Within r²SCAN+U+rVV10, Rb₂MnI₂Br₄ in I4/mmm is found to have a total magnetic moment per formula unit of 3.02 μB.

VAg₃ in Pm-3m was studied in PW91 (remark: another spin order may be lower), where its net moment equals 3.48 μB/formula unit.

Within r2SCAN meta-GGA, SrCo₂As₂ in I4/mmm (remark: other calculations of this phase find no net moment) is found to have a magnetic moment of 1.35 μB per formula unit.

Within r2SCAN meta-GGA, V3NiAu in I4mm is found to have a magnetic moment of 0.00 μB per formula unit.

GaTaF₆ in Fm-3m was studied in PBE0, where its total magnetic moment equals 0.00 μB/formula unit.

Within r²SCAN+rVV10, NaTh₂Se₆ in Pmm2 is found to have a magnetic moment per formula unit of 0.00 μB.

Cr₂OTeBr₂ in Pmm2 was studied in GGA-PBE (remark: another spin order may be lower), where its magnetic moment equals 6.50 μB/formula unit.

Sc₁₆O₁₅ in R-3m was studied in r²SCAN+rVV10, where its total spin moment per formula unit equals 0.00 μB.

Bi₃GaO₆ in Cmc2₁ was studied in r²SCANh, where its net magnetic moment equals 0.00 μB per formula unit.

MoAl₂ in C2/c was studied in r2SCAN meta-GGA, where its total spin moment equals 0.00 μB per formula unit.

BaIn₂Br₄ in P2₁/m was studied in r²SCAN+rVV10, where its total magnetic moment per formula unit equals 0.00 μB.

Ba₂SrTeO₆ in C2/m was studied in HSE06 hybrid DFT, where its net magnetic moment equals 0.00 μB/formula unit.

Rb2CuCl2Br2 in Cmce was studied in DFT-LDA (remark: other calculations of this phase find no net moment), where its magnetic moment equals 1.00 μB/formula unit.

Within GGA-PBEsol, Nb₂WRe₅N₁₂ in Amm2 is found to have a magnetic moment of 0.00 μB/formula unit.

Within GGA-PBE, LiIn in Fd-3m is found to have a magnetic moment per formula unit of 0.00 μB.

Within GGA-PBE, brannerite CeTi₂O₆ is found to have a magnetic moment of 0.00 μB per formula unit.

Within GGA-PBE, TiTaOs₂ in Cmmm is found to have a net magnetic moment of 0.00 μB/formula unit.

Fe7Pt in P4/mmm was studied in GGA-PBEsol (remark: another spin order may be lower), where its magnetic moment per formula unit equals 18.30 μB.

Within r²SCAN+rVV10, KAgZnCl₅ in C2/c is found to have a total magnetic moment per formula unit of 0.00 μB.

Within r²SCAN+U, LaLuV₂O₆ in Pmn2₁ is found to have a magnetic moment per formula unit of 0.00 μB.

Within r2SCAN meta-GGA, ZnGaAl in P3m1 is found to have a magnetic moment of 0.00 μB per formula unit.

Within GGA-PBEsol, CaMg₇B₂ in P3m1 is found to have a magnetic moment per formula unit of 0.00 μB.

Cr₃Co₆In₂Ga in Immm was studied in HSE06 hybrid DFT (remark: another spin order may be lower), where its total magnetic moment per formula unit equals 21.86 μB.

Sc₇SbSe₅ in Cmcm was studied in r²SCAN+rVV10 (remark: the magnetic order is undecided), where its net magnetic moment equals 0.93 μB/formula unit.

Tm₂Co₃Ga₉ in Cmcm was studied in r2SCAN meta-GGA (remark: 4f moments left out), where its net moment per formula unit equals 0.00 μB.

Within r2SCAN meta-GGA, CoAs₂O₆ in P-31m is found to have a total spin moment per formula unit of 0.00 μB.

Within r²SCAN+rVV10, Bi2S in P2/m is found to have a total magnetic moment of 0.00 μB per formula unit.

Within r2SCAN meta-GGA, ScRu4Si3 in Im-3m is found to have a net moment of 0.00 μB/formula unit.

NaCaLa₃O₆ in R-3c was studied in r2SCAN meta-GGA, where its net moment per formula unit equals 0.00 μB.

Within r2SCAN meta-GGA, NaSi₂BO₆ in P-4 is found to have a total magnetic moment of 0.00 μB/formula unit.

Fe₃NiP₂ in Pmn2₁ was studied in WC, where its total magnetic moment equals 3.88 μB/formula unit.

Ba3Hf2ZrO9 in P63/mmc was studied in HSE06 hybrid DFT, where its total spin moment equals 0.00 μB per formula unit.